EuPdP in P63/mmc | DFT (r2SCAN) | one-dimensional rms displacement of Eu atoms at 0 K: 0.037 Å | one-dimensional rms displacement of Pd atoms at 0 K: 0.039 Å | one-dimensional rms displacement of P atoms at 0 K: 0.052 Å
ordered Sr3SbAs0.5P0.5 in P21/c | r2SCAN+rVV10 | one-dimensional rms displacement of Sr atoms at 0 K: 0.050 Å | one-dimensional rms displacement of Sb atoms at 0 K: 0.046 Å | one-dimensional rms displacement of As atoms at 0 K: 0.045 Å | one-dimensional rms displacement of P atoms at 0 K: 0.054 Å
ordered Cd0.2Zn0.8Se0.8S0.2 in Imm2 | DFT (r2SCAN) | one-dimensional rms displacement of Cd atoms at 0 K: 0.045 Å | one-dimensional rms displacement of Zn atoms at 0 K: 0.049 Å | one-dimensional rms displacement of Se atoms at 0 K: 0.042 Å | one-dimensional rms displacement of S atoms at 0 K: 0.051 Å
Na3Co2SbO6 in C2/m | r2SCAN+U | one-dimensional rms displacement of Na atoms at 0 K: 0.060 Å | one-dimensional rms displacement of Co atoms at 0 K: 0.040 Å | one-dimensional rms displacement of Sb atoms at 0 K: 0.029 Å | one-dimensional rms displacement of O atoms at 0 K: 0.054 Å
Ga2TaSbO8 in Cmmm | DFT (r2SCAN) | one-dimensional rms displacement of Ga atoms at 0 K: 0.036 Å | one-dimensional rms displacement of Ta atoms at 0 K: 0.029 Å | one-dimensional rms displacement of Sb atoms at 0 K: 0.029 Å | one-dimensional rms displacement of O atoms at 0 K: 0.052 Å
ZrGeSb in P4/nmm | DFT (r2SCAN) | one-dimensional rms displacement of Zr atoms at 0 K: 0.034 Å | one-dimensional rms displacement of Ge atoms at 0 K: 0.040 Å | one-dimensional rms displacement of Sb atoms at 0 K: 0.035 Å
CoNi7Si8 in P-1 | DFT (r2SCAN) | one-dimensional rms displacement of Co atoms at 0 K: 0.037 Å | one-dimensional rms displacement of Ni atoms at 0 K: 0.039 Å | one-dimensional rms displacement of Si atoms at 0 K: 0.046 Å
La3AgSnS7 in P63 | DFT (r2SCAN) | one-dimensional rms displacement of Ag atoms at 0 K: 0.046 Å | one-dimensional rms displacement of La atoms at 0 K: 0.037 Å | one-dimensional rms displacement of Sn atoms at 0 K: 0.038 Å | one-dimensional rms displacement of S atoms at 0 K: 0.053 Å
CaTi3O7 in Pnma | DFT (r2SCAN) | one-dimensional rms displacement of Ca atoms at 0 K: 0.050 Å | one-dimensional rms displacement of Ti atoms at 0 K: 0.040 Å | one-dimensional rms displacement of O atoms at 0 K: 0.060 Å
CrZrSnO6 in P42nm | r2SCAN+U | one-dimensional rms displacement of Cr atoms at 0 K: 0.036 Å | one-dimensional rms displacement of Zr atoms at 0 K: 0.035 Å | one-dimensional rms displacement of Sn atoms at 0 K: 0.030 Å | one-dimensional rms displacement of O atoms at 0 K: 0.055 Å
Cu4NiSi2S7 in P1 | DFT (r2SCAN) | one-dimensional rms displacement of Cu atoms at 0 K: 0.052 Å | one-dimensional rms displacement of Ni atoms at 0 K: 0.047 Å | one-dimensional rms displacement of Si atoms at 0 K: 0.048 Å | one-dimensional rms displacement of S atoms at 0 K: 0.049 Å
Li4Ba3As4 in Immm | DFT (r2SCAN) | one-dimensional rms displacement of Li atoms at 0 K: 0.097 Å | one-dimensional rms displacement of Ba atoms at 0 K: 0.041 Å | one-dimensional rms displacement of As atoms at 0 K: 0.046 Å
ordered Cd0.25Zn0.75O in Pmn21 | DFT (r2SCAN) | one-dimensional rms displacement of Cd atoms at 0 K: 0.041 Å | one-dimensional rms displacement of Zn atoms at 0 K: 0.043 Å | one-dimensional rms displacement of O atoms at 0 K: 0.055 Å
NaNbS6 in Cc | DFT (r2SCAN) | one-dimensional rms displacement of Na atoms at 0 K: 0.086 Å | one-dimensional rms displacement of Nb atoms at 0 K: 0.038 Å | one-dimensional rms displacement of S atoms at 0 K: 0.056 Å
Y3MnInS7 in P63 | DFT (r2SCAN) | one-dimensional rms displacement of Y atoms at 0 K: 0.043 Å | one-dimensional rms displacement of Mn atoms at 0 K: 0.050 Å | one-dimensional rms displacement of In atoms at 0 K: 0.040 Å | one-dimensional rms displacement of S atoms at 0 K: 0.052 Å
hR24-tungsten triboride | DFT (r2SCAN) | one-dimensional rms displacement of W atoms at 0 K: 0.024 Å | one-dimensional rms displacement of B atoms at 0 K: 0.050 Å
Zn2Al2S5 in P21 | DFT (r2SCAN) | one-dimensional rms displacement of Zn atoms at 0 K: 0.048 Å | one-dimensional rms displacement of Al atoms at 0 K: 0.052 Å | one-dimensional rms displacement of S atoms at 0 K: 0.052 Å
Cs2Li2TiO4 in P-1 | DFT (r2SCAN) | one-dimensional rms displacement of Cs atoms at 0 K: 0.047 Å | one-dimensional rms displacement of Li atoms at 0 K: 0.083 Å | one-dimensional rms displacement of Ti atoms at 0 K: 0.042 Å | one-dimensional rms displacement of O atoms at 0 K: 0.066 Å
lithium tetrafluoroaurate (LiAuF4) in C2/c | DFT (r2SCAN) | one-dimensional rms displacement of Li atoms at 0 K: 0.090 Å | one-dimensional rms displacement of Au atoms at 0 K: 0.035 Å | one-dimensional rms displacement of F atoms at 0 K: 0.067 Å
SrCaAl2Si2N6 in P1 | DFT (r2SCAN) | one-dimensional rms displacement of Sr atoms at 0 K: 0.039 Å | one-dimensional rms displacement of Ca atoms at 0 K: 0.050 Å | one-dimensional rms displacement of Al atoms at 0 K: 0.042 Å | one-dimensional rms displacement of Si atoms at 0 K: 0.039 Å | one-dimensional rms displacement of N atoms at 0 K: 0.052 Å
LaMnO4 in P21/c | r2SCAN+U | one-dimensional rms displacement of La atoms at 0 K: 0.035 Å | one-dimensional rms displacement of Mn atoms at 0 K: 0.039 Å | one-dimensional rms displacement of O atoms at 0 K: 0.063 Å
Co7NiSi16 in Fm-3m | DFT (r2SCAN) | one-dimensional rms displacement of Co atoms at 0 K: 0.037 Å | one-dimensional rms displacement of Ni atoms at 0 K: 0.038 Å | one-dimensional rms displacement of Si atoms at 0 K: 0.046 Å
BaY2Si2O7F2 in P-1 | DFT (r2SCAN) | one-dimensional rms displacement of Ba atoms at 0 K: 0.037 Å | one-dimensional rms displacement of Y atoms at 0 K: 0.035 Å | one-dimensional rms displacement of Si atoms at 0 K: 0.040 Å | one-dimensional rms displacement of O atoms at 0 K: 0.056 Å | one-dimensional rms displacement of F atoms at 0 K: 0.065 Å
lithium chromate(V) (Li3CrO4) in P212121 | r2SCAN+U | one-dimensional rms displacement of Li atoms at 0 K: 0.083 Å | one-dimensional rms displacement of Cr atoms at 0 K: 0.040 Å | one-dimensional rms displacement of O atoms at 0 K: 0.061 Å
MgB7 in Imma | DFT (r2SCAN) | one-dimensional rms displacement of Mg atoms at 0 K: 0.061 Å | one-dimensional rms displacement of B atoms at 0 K: 0.050 Å
antifluorite potassium telluride | r2SCAN+rVV10 | one-dimensional rms displacement of K atoms at 0 K: 0.069 Å | one-dimensional rms displacement of Te atoms at 0 K: 0.048 Å
pyrochlore Y2Ti2O7 in Fd-3m | DFT (r2SCAN) | one-dimensional rms displacement of Y atoms at 0 K: 0.044 Å | one-dimensional rms displacement of Ti atoms at 0 K: 0.046 Å | one-dimensional rms displacement of O atoms at 0 K: 0.056 Å
ilmenite-type CoMnO3 | r2SCAN+U | one-dimensional rms displacement of Co atoms at 0 K: 0.039 Å | one-dimensional rms displacement of Mn atoms at 0 K: 0.034 Å | one-dimensional rms displacement of O atoms at 0 K: 0.051 Å
Mg2GeSe4 in Pnma | DFT (r2SCAN) | one-dimensional rms displacement of Mg atoms at 0 K: 0.063 Å | one-dimensional rms displacement of Ge atoms at 0 K: 0.041 Å | one-dimensional rms displacement of Se atoms at 0 K: 0.044 Å
YCu2ScTe4 in P2/m | r2SCAN+rVV10 | one-dimensional rms displacement of Y atoms at 0 K: 0.043 Å | one-dimensional rms displacement of Cu atoms at 0 K: 0.053 Å | one-dimensional rms displacement of Sc atoms at 0 K: 0.052 Å | one-dimensional rms displacement of Te atoms at 0 K: 0.040 Å
Ti3Co20B6 in Fm-3m | DFT (r2SCAN) | one-dimensional rms displacement of Ti atoms at 0 K: 0.042 Å | one-dimensional rms displacement of Co atoms at 0 K: 0.037 Å | one-dimensional rms displacement of B atoms at 0 K: 0.058 Å
Sr2(NO3)(OH)3 in P-62m | DFT (r2SCAN) | one-dimensional rms displacement of Sr atoms at 0 K: 0.042 Å | one-dimensional rms displacement of N atoms at 0 K: 0.057 Å | one-dimensional rms displacement of H atoms at 0 K: 0.152 Å | one-dimensional rms displacement of O atoms at 0 K: 0.074 Å